Compound & Symmetry & Method & Formation energy per atom [eV per atom] \\
\hline
LiCuF$_4$ & I4/mcm & r2SCAN+rVV10 & -2.1 \\
Sn3Si5 & P-43m & GGA-PBEsol & 0.1 \\
KSc2InS4 & P2/m & HSEsol & -1.7 \\
LuAlSnO$_5$ & Pbam & r²SCAN & -2.9 \\